Simulation summary

crystal  symmetry  system  functional  remark  result
orthorhombic Ba2ZnP2  Ibam  -  r²SCAN+rVV10  -  CV at 50 K 47.5 J/(mol K); CV at 100 K 86.5 J/(mol K); CV at 200 K 112.0 J/(mol K); CV at 298 K 118.5 J/(mol K); CV at 600 K 123.0 J/(mol K); CV at 1000 K 124.0 J/(mol K)
monoclinic Zr2Ni7  C2/m  -  DFT (r2SCAN)  -  distance to the convex hull 0.0 meV per atom; crystal binding energy relative to isolated atoms 5.29 eV atom⁻¹; density of states at the Fermi energy 0.79 per eV per atom; γ_bare 16.74 mJ/(mol K²); crystal density 8.66 g/cm3
monoclinic MnAmOTe2  C2/m  -  DFT (r2SCAN)  -  distance to the convex hull 55 meV per atom; crystal binding energy relative to isolated atoms 4.13 eV atom⁻¹; density of states at the Fermi energy 0.71 per eV per atom; γ_bare 8.30 mJ/(mol K²); crystal density 8.44 g/cm3; DFT+SOC formation energy -1.563 eV atom⁻¹
tetragonal FeBe3  P4/mmm  uniaxially strained by -0.8% along [110]  PBEsol+DMFT  not the ground state  Sommerfeld coefficient γ 21.952 mJ/(mol K²)